Q: What does r²SCAN+rVV10 give for Pd5TlTe2 [I4/mmm]?
A: The volume of the conventional unit cell (Z = 2) is 325.3 Å³.

Q: What does r²SCAN+rVV10 give for In3AlAs4 [P-43m]?
A: The cell volume V (8 atoms) is 213.0 Å³.

Q: What does rVV10 give for Hf2SnSe6 [P-3m1]?
A: The volume of the conventional unit cell is 236.7 Å³, the number of atoms in the cell is 9 and the volume per atom is 26.30 Å³.

Task: estimate the r²SCAN+rVV10 result for VCr2 [C2/m].
Answer: unit cell volume (Z = 4) 141.3 Å³ and volume per atom 11.78 Å³

Task: estimate the r2SCAN result for BaHg2Bi [Pnma].
Answer: volume of the conventional unit cell 532.5 Å³, number of formula units Z 4 and volume per atom 33.28 Å³

Q: What does vdW-DF3-opt1 give for Cd3S2Te [R3m]?
A: The volume of the unit cell (hexagonal axes, 18 atoms) is 505.6 Å³ and the volume per atom is 28.09 Å³.

Q: What does r2SCAN give for U4BN3 [Pm-3m]?
A: The unit cell volume is 123.0 Å³, the number of formula units Z is 1 and the volume per atom is 15.38 Å³.

Task: estimate the PET-MAD-S 1.6 (machine-learned potential) result for thallium hexachlorostannate [Fm-3m].
Answer: volume of the unit cell (Z = 4) 1008 Å³

Task: estimate the PBEsol result for lead hafnate [P63/mmc].
Answer: cell volume V 432.1 Å³ and number of formula units Z 6

Task: estimate the HISS result for MgVPd2 [P4/mmm].
Answer: unit cell volume (4 atoms) 58.38 Å³

Q: What does r2SCAN give for Be3B12C2 [R3m]?
A: The unit cell volume (hexagonal axes) is 346.8 Å³ and the number of atoms in the cell is 51.

Q: What does SOGGA give for CaLa2Ir [R3m]?
A: The cell volume V (hexagonal axes) is 423.1 Å³ and the number of formula units Z is 3.

Q: What does r2SCAN give for TbIrSb [F-43m]?
A: The cell volume is 280.7 Å³ and the number of atoms in the cell is 12.

Q: What does r²SCAN+U give for manganese orthoborate [R3c]?
A: The volume of the unit cell (hexagonal axes, 66 atoms) is 752.4 Å³.

Q: What does PBEsol give for potassium chlorate [Pnma]?
A: The unit cell volume (20 atoms) is 348.0 Å³.

Q: What does r²SCAN+rVV10 give for Ti3Ni2Si3Ge [Cm]?
A: The unit cell volume (Z = 2) is 246.3 Å³.